{"formula": "ZnPb3Si2", "sg": "Pn-3m", "xc": "TM", "cell volume (Z = 2) [Å³]": 308.9}
{"formula": "In3B5N8", "sg": "P3m1", "xc": "PBE+D3(BJ)", "volume of the conventional unit cell [Å³]": 181.9, "number of atoms in the cell": 16}
{"formula": "NbMoS3", "sg": "P2_1/m", "xc": "PET-OMat-S (machine-learned potential)", "unit cell volume (Z = 2) [Å³]": 175.4, "volume per atom [Å³]": 17.54}
{"formula": "MgSnO2", "sg": "Pm", "xc": "PET-OMat-S (machine-learned potential)", "volume of the unit cell [Å³]": 205.8, "number of atoms in the cell": 12}